Simulation summary

At the r²SCAN level, amorphous Ni50W30B20 (remark: a learned potential made the glass) shows a Kubo-Greenwood resistivity at 300 K of 157 μΩ cm.